{"formula": "GeBiS", "sg": "C2/m", "xc": "r2SCAN+rVV10", "unit cell volume [Å³]": 322.7, "number of atoms in the cell": 12, "volume per atom [Å³]": 26.89}
{"formula": "Mg14GeTe16", "sg": "I-42m", "xc": "r2SCAN+rVV10", "unit cell volume [Å³]": 2087, "number of formula units Z": 2}
{"formula": "Be3RuTi4", "sg": "Im-3m", "xc": "DFT (PBEsol)", "unit cell volume [Å³]": 208.1, "number of formula units Z": 2}
{"formula": "MoPtPdCu", "sg": "F-43m", "xc": "PET-OMat-S (machine-learned potential)", "unit cell volume [Å³]": 238.5, "number of atoms in the cell": 16}
{"formula": "ordered In0.5Ga0.5P0.5Sb0.5", "sg": "P3m1", "xc": "r2SCAN meta-GGA", "unit cell volume (4 atoms) [Å³]": 109.6}
{"formula": "CsTlF3", "sg": "Pm-3m", "xc": "DFT (PBE)", "unit cell volume [Å³]": 109.5, "number of formula units Z": 1}
{"formula": "InGa2N3", "sg": "Cm", "xc": "PET-OMat-S+D3(BJ) (machine-learned potential)", "unit cell volume [Å³]": 308.2, "number of formula units Z": 4}
{"formula": "AlAs", "sg": "P42/mnm", "xc": "SCAN+rVV10", "unit cell volume [Å³]": 190.1, "number of formula units Z": 4}
{"formula": "MgIn2Se4", "sg": "I-42m", "xc": "PET-OMat-S (machine-learned potential)", "unit cell volume [Å³]": 414.7, "number of atoms in the cell": 14, "volume per atom [Å³]": 29.62}
{"formula": "Rb2Hg3C22", "sg": "P2/m", "xc": "r2SCAN meta-GGA", "unit cell volume [Å³]": 382.9, "number of formula units Z": 1}
{"formula": "Ru2Si", "sg": "Fm-3m", "xc": "optB88-vdW", "unit cell volume [Å³]": 179.5, "number of atoms in the cell": 12}
{"formula": "La2CoSb3", "sg": "P-1", "xc": "r2SCAN+rVV10", "unit cell volume [Å³]": 2036, "number of formula units Z": 12}